{"compound": "Ca2Rh3IrGe4", "space_group": "P-4m2", "method": "DFT-r2SCAN", "remark": "metallic, and in good metals electrons carry most of the heat", "K/G": 1.76, "speed of longitudinal sound waves [km/s]": 5.03, "transverse wave speed cT [km/s]": 2.86, "mean sound speed [km/s]": 3.18, "ΘD [K]": 362, "lower limit of lattice thermal conductivity [W/mK]": 0.87}